DFT results

When AgTaPt2 intermetallic in Pmm2 is calculated with EAM (force field), the lowest ω_opt(Γ) (< 0 if imaginary) is 27.72 cm-1. When CrPdNi4 intermetallic in F-43m is calculated with MS-PBEl (remark: not the ground state), the formation energy from the elements is 0.09 eV atom⁻¹. When α-Ga2O3(0001) covered by MgEr is calculated with r2SCAN with HSE06 band edges (remark: this method failed its lab check; 4f levels left out), the electron injection barrier is -0.76 eV and the hole injection barrier is 5.39 eV. When the SrF2(111) (fluorite type)–Ti(0001) interface is calculated with r2SCAN+rVV10 with HSE06 band edges, the electron injection barrier is 1.82 eV. We ran r²SCAN on Rh4IrZn5 intermetallic in P4/mmm and found that its formation energy from the elements is -0.38 eV atom⁻¹. We ran HSE on yttrium titanium oxide (Y4Ti3O12) in P-1 and found that its theoretical Eg (direct) is 4.57 eV and its theoretical band gap with SOC is 4.47 eV. We ran HSE on a magnesium tantalate(110) slab in P4_2/mnm (terminated by 2 O over O, from the bulk band edges) and found that its VBM depth below vacuum is 8.63 eV. We ran r2SCAN+U on FeSnSbO6 in P-31c and found that its largest spin magnetic moment in an atom-centered sphere is 4.10 Bohr magnetons, its avg. spin splitting (VBM − 1 eV to VBM) is 0.019 eV, its mean spin-splitting energy over the first 1 eV of the unoccupied bands is 0.005 eV and its ΔE (lowest non-altermagnetic order minus lowest altermagnetic order) is 6.4 meV per magnetic atom.